Ca5La3N12Ni2Ti4 in Amm2, no. 38 / r²SCAN / volume of the conventional unit cell (Z = 2) 766.5 Å³ / volume per atom 14.74 Å³
B2BeMoNb in Cmcm, no. 63 / r²SCAN / conventional cell volume (Z = 4) 203.8 Å³ / volume per atom 10.19 Å³
Sc2CoSn in P4/mmm / LDA / volume of the conventional unit cell (Z = 1) 70.41 Å³
Hf2S3Se in Pm, no. 6 / rev-vdW-DF2 / unit cell volume 136.5 Å³ / number of formula units Z 1
AsCl2H in P212121, no. 19 / r²SCAN+D4 / cell volume V 352.2 Å³ / number of atoms in the cell 16
AlAsGa4Sb4 in Imm2, no. 44 / PBEsol / unit cell volume 550.6 Å³ / number of formula units Z 2
InMgPtRh in F-43m, no. 216 / LDA / unit-cell volume 247.7 Å³ / number of formula units Z 4 / volume per atom 15.48 Å³
Au5Sn in P-1, no. 2 / HSE12 / unit cell volume (6 atoms) 110.4 Å³ / volume per atom 18.39 Å³
SrCa3Te2S2 in Cmmm / r²SCAN+D3(BJ)-ATM / unit cell volume 459.5 Å³ / number of formula units Z 2
GaIn4Sb5 in Imm2, no. 44 / PBE / cell volume V 702.9 Å³ / number of atoms in the cell 20
Ni2Si2Ta in Fmmm, no. 69 / HSE06 / unit-cell volume (20 atoms) 252.0 Å³
MoRh2V in Cmmm, no. 65 / r²SCAN / unit-cell volume 111.8 Å³ / number of formula units Z 2
vanadium digermanide in P6222, no. 180 / SevenNet-l3i5 (machine-learned potential) / unit cell volume (Z = 3) 134.3 Å³ / volume per atom 14.92 Å³
Pb3MgS4 in P4/mmm / MACE-MPA-0 (machine-learned potential) / unit cell volume 202.7 Å³ / number of formula units Z 1
BrCaClCs2I2 in Immm, no. 71 / PET-OMat-S (machine-learned potential) / cell volume (Z = 2) 625.2 Å³
cubic dimagnesium silicide / HSE06 / unit cell volume 253.5 Å³ / number of atoms in the cell 12 / volume per atom 21.13 Å³
ditungsten nitride in I41/amd, no. 141 / SevenNet-l3i5 (machine-learned potential) / unit-cell volume 147.2 Å³ / number of atoms in the cell 12
MoTa2W in F-43m, no. 216 / EAM (force field) / conventional cell volume 267.6 Å³ / number of formula units Z 4 / volume per atom 16.72 Å³
NbTiRuC in P-6m2 / r²SCAN / conventional cell volume 105.4 Å³ / number of formula units Z 2
Cd4SSe2Te in P-4m2, no. 115 / PET-OMAD-S (machine-learned potential) / unit cell volume 229.2 Å³ / number of atoms in the cell 8
BGa3NSb3 in Amm2, no. 38 / r²SCAN / volume of the unit cell (Z = 2) 338.9 Å³ / volume per atom 21.18 Å³
In6N5P in P3m1, no. 156 / PET-OMat-S (machine-learned potential) / conventional cell volume (Z = 1) 210.6 Å³
lillianite Bi2Pb3S6 / BLYP / volume of the conventional unit cell (44 atoms) 1265 Å³ / volume per atom 28.74 Å³
Fe4PtRh in P2/m, no. 10 / SevenNet-l3i5 (machine-learned potential) / conventional cell volume 77.40 Å³ / number of formula units Z 1
BaZn6Pd7F42 in R-3 / r²SCAN0 / unit cell volume (hexagonal axes, Z = 3) 2100 Å³
AgIn7 in P-6m2, no. 187 / HSE03 / cell volume 205.6 Å³ / number of formula units Z 1
C3Nb2Si3W4 in P3m1, no. 156 / r²SCAN+SOC / unit cell volume 155.0 Å³ / number of formula units Z 1 / volume per atom 12.91 Å³
FrSbBrF3 in P-1 / r²SCAN / unit cell volume 311.4 Å³ / number of formula units Z 2 / volume per atom 25.95 Å³
I5Li2Rb3 in Immm, no. 71 / MACE-MPA-0 (machine-learned potential) (remark: doubtful: the cell's symmetry or starting geometry may have kept it from a lower structure) / unit-cell volume 800.9 Å³ / number of formula units Z 2
ZnCdIn4O8 in F-43m / PBEsol / unit cell volume 748.2 Å³ / number of formula units Z 4
HfN6Ti3V2 in Pmm2, no. 25 / GFN1-xTB (tight binding) / unit cell volume 103.0 Å³ / number of atoms in the cell 12
BeLiPSi2 in P3m1, no. 156 / r²SCAN / volume of the unit cell (Z = 1) 76.40 Å³